Simulation summary

| crystal | space group | theory | remark | result |
|---|---|---|---|---|
| Na2Bi2O2SSe | P4mm | HSE06+D3 | - | volume of the unit cell 149.4 Å³; number of formula units Z 1; volume per atom 18.68 Å³ |
| NiP | Cmcm | r2SCAN meta-GGA | - | unit cell volume (8 atoms) 97.08 Å³ |
| SiC | R-3m | DFT (PBE) | - | unit-cell volume (hexagonal axes, Z = 6) 133.1 Å³; volume per atom 11.09 Å³ |
| VWIrRh5 | Amm2 | PET-OMAD-S (machine-learned potential) | - | cell volume V 217.5 Å³; number of atoms in the cell 16 |
| RbSnInBr4Cl2 | C2 | r2SCAN meta-GGA | - | unit-cell volume (Z = 2) 671.2 Å³; volume per atom 37.29 Å³ |
| wurtzite InSb | - | r²SCAN+rVV10 | - | cell volume 138.6 Å³; number of atoms in the cell 4 |
| VMnIn2 | F-43m | r2SCAN meta-GGA | - | unit cell volume 316.3 Å³; number of atoms in the cell 16 |
| Al3GaPAs2Sb | P1 | optB88-vdW | - | volume of the unit cell 198.3 Å³; number of formula units Z 1 |
| Cd3BeTe4 | I-42m | r²SCAN+rVV10 | - | unit cell volume 496.5 Å³; number of atoms in the cell 16 |
| Zr5RhSb3 | P6_3/mcm | DFT (PBE) | - | volume of the unit cell (Z = 2) 383.6 Å³; volume per atom 21.31 Å³ |
| LaTa7O19 | P-6c2 | HSE06 hybrid DFT | - | cell volume (54 atoms) 672.8 Å³ |
| t-Te | - | revPBE | - | unit cell volume (3 atoms) 114.8 Å³; volume per atom 38.26 Å³ |
| FePd3Ag | Cmcm | r2SCAN meta-GGA | - | unit cell volume (20 atoms) 298.3 Å³ |
| Li2BrI | R3m | PET-OMat-S (machine-learned potential) | - | unit cell volume (hexagonal axes) 352.7 Å³; number of atoms in the cell 12 |
| Zn3HgS3Se | Pm | r²SCAN+D4 | - | unit cell volume 172.3 Å³; number of formula units Z 1 |
| orthorhombic perovskite YScO3 | - | r²SCAN+rVV10 | - | volume of the unit cell (20 atoms) 243.0 Å³ |
| SrHfO3 | Pnma | SevenNet-0 (machine-learned potential) | - | conventional cell volume 277.7 Å³; number of atoms in the cell 20; volume per atom 13.88 Å³ |
| MgCu2 | Fd-3m | SevenNet-0 (machine-learned potential) | - | unit cell volume 346.6 Å³; number of formula units Z 8 |
| Rb3TaSe4 | I-42m | PET-OMat-S (machine-learned potential) | - | conventional cell volume (16 atoms) 749.7 Å³ |
| In3ScN4 | P3m1 | r²SCAN+rVV10 | - | volume of the conventional unit cell 121.2 Å³; number of formula units Z 1 |
| ZrPtPdZn | F-43m | HSE06 hybrid DFT | - | volume of the conventional unit cell (16 atoms) 263.0 Å³; volume per atom 16.44 Å³ |
| MnP | P6_3/mmc | r2SCAN meta-GGA | not the ground state | unit cell volume 56.08 Å³; number of atoms in the cell 4; volume per atom 14.02 Å³ |
| Ca2IrH5 | I4mm | r2SCAN meta-GGA | - | unit cell volume 188.7 Å³; number of atoms in the cell 16; volume per atom 11.79 Å³ |
| YSc2In2N5 | R3m | PET-MAD-S 1.6 (machine-learned potential) | - | cell volume (hexagonal axes, Z = 3) 373.1 Å³ |